Computed values

Fe2Ga2S5 (P-3m1, no. 164) / r2SCAN+rVV10 (remark: not the ground state) / volume of the conventional unit cell (Z = 1): 171.1 Å³
SnSi4C3Ge2 (Imm2, no. 44) / rev-vdW-DF2 / volume of the conventional unit cell (Z = 2): 323.6 Å³
Ta2VN3 (Cm, no. 8) / r2SCAN / volume of the conventional unit cell (Z = 2): 121.1 Å³ / volume per atom: 10.10 Å³
ZnAlON (Pmc21, no. 26) / HSE06 / volume of the conventional unit cell: 88.48 Å³ / number of atoms in the cell: 8
TaWCu2Rh2 (Imm2, no. 44) / PBEsol / volume of the conventional unit cell: 165.9 Å³ / number of formula units Z: 2
MgSc2O4 (Fd-3m) / r2SCAN / volume of the conventional unit cell: 669.2 Å³ / number of atoms in the cell: 56
Gd2HgO4 (C2/m, no. 12) / r2SCAN / volume of the conventional unit cell (Z = 4): 433.7 Å³
MgZnSe2 (P3m1) / PBE / volume of the conventional unit cell: 100.9 Å³ / number of atoms in the cell: 4
Hf8NbTe7Se32 (C2/m) / vdW-DF-cx / volume of the conventional unit cell (96 atoms): 2460 Å³ / volume per atom: 25.62 Å³
V3Zn (Cmmm) / LDA / volume of the conventional unit cell: 101.2 Å³ / number of atoms in the cell: 8 / volume per atom: 12.65 Å³
NbRu2Zn (Fm-3m, no. 225) / r2SCAN / volume of the conventional unit cell (16 atoms): 232.6 Å³
PbGeTe4 (I422, no. 97) / r2SCAN / volume of the conventional unit cell: 375.8 Å³ / number of formula units Z: 2
PbSrZr2O6 (P4mm, no. 99) / SevenNet-0 (machine-learned potential) / volume of the conventional unit cell (Z = 1): 150.5 Å³
SrAg2Si2 (I4/mmm, no. 139) / LDA / volume of the conventional unit cell: 189.2 Å³ / number of atoms in the cell: 10
TaNbO5 (Pmn21, no. 31) / PBE / volume of the conventional unit cell: 198.5 Å³ / number of atoms in the cell: 14
chalcopyrite AgGaS2 / HSEsol / volume of the conventional unit cell: 335.4 Å³ / number of formula units Z: 4
CdSnSb2 (I-42d) / PBEsol / volume of the conventional unit cell: 548.4 Å³ / number of formula units Z: 4
Co3Sb (Pm-3m, no. 221) / PBEsol / volume of the conventional unit cell: 48.25 Å³ / number of atoms in the cell: 4
α-cristobalite SiO2 (P41212, no. 92) / PET-MAD-S 1.6 (machine-learned potential) / volume of the conventional unit cell (Z = 4): 172.4 Å³
PbTiO3 (R3m) / r2SCAN / volume of the conventional unit cell (hexagonal axes): 188.1 Å³ / number of formula units Z: 3 / volume per atom: 12.54 Å³
Y2TeS (P63/mmc) / PET-MAD-S 1.6 (machine-learned potential) / volume of the conventional unit cell: 199.7 Å³ / number of formula units Z: 2
BaSrBiCl (P4/mmm) / PET-OMat-S (machine-learned potential) / volume of the conventional unit cell (4 atoms): 156.7 Å³ / volume per atom: 39.19 Å³
TiNb2Al9 (C2/m, no. 12) / r2SCAN / volume of the conventional unit cell: 376.7 Å³ / number of atoms in the cell: 24 / volume per atom: 15.69 Å³
Al4P3As (I-42m, no. 121) / LDA / volume of the conventional unit cell: 328.8 Å³ / number of formula units Z: 2 / volume per atom: 20.55 Å³